With DFT-r2SCAN, we obtain for Mg3ScZn4 (I4/mmm) an interband ε2 (0.5 eV) of 52, an interband ε2 (0.75 eV) of 60, an interband ε2 (1 eV) of 64, an interband ε2 (1.25 eV) of 38, an interband ε2 (1.5 eV) of 30 and an interband ε2 (2 eV) of 20. Calculations on L12 MnNi3 (Pm-3m) ([110] axis strained uniaxially by -1%) with DFT-PBEsol yield a lowest optical phonon at the zone centre (negative if imaginary) of 222.1 cm⁻¹. With DFT-HSE06, we obtain for GaI4In2Li (P2/m) a theoretical least direct gap of 1.46 eV, a theoretical band gap with spin-orbit coupling of 1.31 eV and a theoretical least direct gap with spin-orbit coupling of 1.40 eV. Calculations on CSiSn6 (P3m1) (biaxially strained by +0.75% in the (0001) plane) with DFT-PBEsol yield a volume of 28.1 Å³/atom.